According to r2SCAN+rVV10 shifted to the HSE06 gap, BiRb6Sb (P-6m2) has a RI (long-wavelength limit) of 2.70, an ε_∞ of 7.27, a refractive index n (λ = 589 nm) of 2.34, a Δn (long-wavelength limit) of 0.211, a birefringence Δn at 589 nm of 0.347 and a direct-transition absorption onset at α = 1 × 10⁴ cm⁻¹ of 0.66 eV.

According to r2SCAN+U, a neutral O vacancy in NaFe3(SO4)2(OH)6 (C2) (site 4c at 0.1 0.48 0.4, O-rich) has a net moment change of 0.0 μB.